Computed values

formula; space group; method; result
Rb10CuAuO4Te2; I4/mmm; DFT (PBEsol); "volume of the unit cell (36 atoms) 1172 Å³; volume per atom 32.57 Å³"
HfZr3O8; C2/m; SevenNet-l3i5 (machine-learned potential); "unit-cell volume 316.3 Å³; number of formula units Z 2; volume per atom 13.18 Å³"
Bi2MgO4; C2/m, No. 12; DFT (PBEsol); "conventional cell volume 207.8 Å³; number of atoms in the cell 14"
MgZnSe2; Cm; DFT (PBE); "volume of the unit cell 410.5 Å³; number of atoms in the cell 16; volume per atom 25.66 Å³"
fcc Rh; -; DFT (r2SCAN); "cell volume V 55.04 Å³; number of atoms in the cell 4"
Mn5Ni4F18; P321, No. 150; hybrid DFT (HSE06); "unit-cell volume (Z = 1) 326.7 Å³; volume per atom 12.10 Å³"
Mn5MgO7F; R3m, No. 160; r2SCAN+U; "volume of the unit cell (hexagonal axes) 480.5 Å³; number of atoms in the cell 42"
Sb2S2Se; R-3m, No. 166; HSE06+D3; "unit cell volume (hexagonal axes) 380.5 Å³; number of atoms in the cell 15"
Li2MnAlO4; Pmn21; rSCAN; "cell volume V 165.3 Å³; number of atoms in the cell 16"
IrMoSi; Pnma, No. 62; DFT (r2SCAN); "conventional cell volume 170.0 Å³; number of atoms in the cell 12"
perovskite MnTlF3; -; DFT (r2SCAN); "cell volume V (Z = 1) 75.70 Å³; volume per atom 15.14 Å³"
In3Ga3S2Se4; Cm; PBE+D3(BJ); unit cell volume (24 atoms) 617.9 Å³
HfTiCu; P4/nmm; DFT (PBEsol); "cell volume (Z = 2) 98.53 Å³; volume per atom 16.42 Å³"
Li2TiIr2ZnGa2; P-4m2; DFT (r2SCAN); "volume of the conventional unit cell 110.2 Å³; number of atoms in the cell 8"
La2SbSe; Fd-3m, No. 227; PET-MAD-S 1.6 (machine-learned potential); "volume of the unit cell (64 atoms) 2027 Å³; volume per atom 31.68 Å³"
ZnCd2Hg2Te5; Cm, No. 8; r2SCAN+rVV10; "unit cell volume 665.6 Å³; number of atoms in the cell 20"
AlScBeO4; Pnma, No. 62; DFT (r2SCAN); conventional cell volume (28 atoms) 260.4 Å³
Rb2TeSe2; Imm2, No. 44; r2SCAN+rVV10; conventional cell volume (10 atoms) 331.5 Å³
Ti3Ca4O10; I4/mmm, No. 139; MACE-MPA-0 (machine-learned potential); unit-cell volume (Z = 2) 413.4 Å³
NbP; I41md, No. 109; DFT (PBE); unit cell volume (8 atoms) 128.0 Å³
Mo3Ni20B6; Fm-3m; DFT (r2SCAN); "unit cell volume 1139 Å³; number of formula units Z 4; volume per atom 9.820 Å³"
ordered WS0.5Se1.5; P-6m2, No. 187; PBE+D3(BJ); "cell volume 230.7 Å³; number of atoms in the cell 12; volume per atom 19.23 Å³"
NiK2O2; I4/mmm, No. 139; r2SCAN+U; unit cell volume (Z = 2) 196.7 Å³
L11 NiCu; -; DFT (PBEsol); unit cell volume (hexagonal axes, 6 atoms) 64.55 Å³